Computed values

At the LDA level, sinoite (disilicon dinitride oxide) (pressurized to 8 GPa) shows a hole effective mass (harmonic mean over directions) of 1.456 m₀.